DFT results

crystal  symmetry  theory  permittivity at 633 nm (ε1)  permittivity at 633 nm (ε2)
Dy₃Tl₅  Cmcm, orthorhombic  DFT (r2SCAN)  -6.2  22
AgBRh₂  R-3m, rhombohedral  DFT (r2SCAN)  -5.7  14
Ac₂H₅  I4₁/amd, tetragonal  DFT (r2SCAN)  4.1  6.2
Bi₂InMg  P4/mmm, tetragonal  r2SCAN+rVV10  -16  26
BiNi₂Te₂  P6₃/mmc, hexagonal  r2SCAN+rVV10  -4.3  20
AlGaNiPd  P4mm, tetragonal  DFT (r2SCAN)  -1.7  7.1
Ba₂Sr  I4/mmm, tetragonal  DFT (r2SCAN)  -5.4  7.3
La2Ge3Si  Pmm2  DFT (r2SCAN)  -4.5  15
YCu5Al7  Imm2  DFT (r2SCAN)  2.0  34
CuP₂Sr  Cmcm, orthorhombic  DFT (r2SCAN)  0.42  5.4
La2Rh3Au  R-3m  DFT (r2SCAN)  -4.8  22
IrMg₃Si₃  C2/m, monoclinic  DFT (r2SCAN)  5.0  18